Computed values

- Cd4S3Te (P3m1): PET-OMAD-S (machine-learned potential) unit cell volume 215.1 Å³, number of atoms in the cell 8, volume per atom 26.89 Å³
- NiAs-type CuSn: PET-OMAD-S (machine-learned potential) cell volume 72.99 Å³, number of formula units Z 2